1. RuS2 [Pnnm]: r²SCAN, harmonic upper-to-lower edge frequency ratio of the lowest phonon band gap (r2SCAN, 1 if no gap) 1, r2SCAN ZPE 55.8 meV per atom, r2SCAN phonon entropy Sph(298 K) 58.5 J/(mol K); vs experimental value: RuS2 (pyrite type, Pa-3): standard entropy 54.4 J/(mol K) (298 K)
2. Mo2TcB2 [No. 127]: r²SCAN, harmonic upper-to-lower edge frequency ratio of the lowest phonon band gap (r2SCAN, 1 if no gap) 1.65, r2SCAN ZPE 59.8 meV per atom, r2SCAN phonon entropy Sph(298 K) 104.0 J/(mol K)